{"formula": "LiMn2Pd3", "sg": "C2/m", "xc": "r2SCAN meta-GGA", "cell volume V (12 atoms) [Å³]": 172.8, "volume per atom [Å³]": 14.40}
{"formula": "FrFeF₆", "sg": "R3̄, no. 148", "xc": "DFT-LDA", "cell volume V (hexagonal axes) [Å³]": 360.2, "number of formula units Z": 3}
{"formula": "BiMg₂GaO₆", "sg": "R3, no. 146", "xc": "r2SCAN meta-GGA", "conventional cell volume (hexagonal axes) [Å³]": 327.9, "number of atoms in the cell": 30}
{"formula": "ScMoN₂", "sg": "P6₃/mmc, no. 194", "xc": "DFT (PBEsol)", "volume of the conventional unit cell (8 atoms) [Å³]": 81.68, "volume per atom [Å³]": 10.21}
{"formula": "LiHTe", "sg": "P2₁/m, no. 11", "xc": "r2SCAN50+SOC", "remark": "doubtful: it relaxed to a cell whose proportions differ from the given one's by over 8%", "volume of the conventional unit cell [Å³]": 125.7, "number of atoms in the cell": 6}
{"formula": "NaBa4B3N6", "sg": "Im-3m", "xc": "DFT (PBE)", "unit cell volume (Z = 2) [Å³]": 502.3, "volume per atom [Å³]": 17.94}
{"formula": "TiBe", "sg": "Cmcm", "xc": "r2SCAN meta-GGA", "cell volume V (Z = 4) [Å³]": 103.9}
{"formula": "Ba₃La₂S₆", "sg": "I4/mmm, no. 139", "xc": "PET-OMAD-S (machine-learned potential)", "volume of the conventional unit cell [Å³]": 711.4, "number of atoms in the cell": 22}